Calculated properties

With r²SCAN, we obtain for LiMn₃CuP₃ [Pmn2₁, #31] a net magnetic moment of 0.00 μB/formula unit.
Calculations on Zn₄AsSe₂I [I4̄2m, #121] with r2SCANh yield a net magnetic moment of 0.00 μB/formula unit.
With r2SCAN+U, we obtain for Pb₂TiReO₆ [Imma, #74] a net magnetic moment of 1.92 μB/formula unit.
Calculations on ErRh2B2C [I4/mmm] with r²SCAN (remark: 4f moments left out) yield a net magnetic moment of 0.00 μB/formula unit.
Calculations on CoSb₂S₂O₄F₁₂ [P1̄, #2] with r2SCAN+U+rVV10 yield a net magnetic moment of 3.00 μB/formula unit.
With r2SCAN+rVV10, we obtain for Cu₃SbTe₄ [C2/m, #12] a net magnetic moment of 0.00 μB/formula unit.
With HSE06, we obtain for TiIrCoPt [F4̄3m, #216] (remark: doubtful; another spin order may be lower) a net magnetic moment of 1.67 μB/formula unit.
Calculations on FrMnBr₃ [P6₃/mmc, #194] with HSE06 (remark: not the ground state) yield a net magnetic moment of 5.0 μB/formula unit.